DFT results

Calculations on MgFeNi2C (P4/mmm) (-1% [100] uniaxial strain) with MACE-MPA-0 (machine-learned potential) yield a volume of 11.1 Å³ per atom.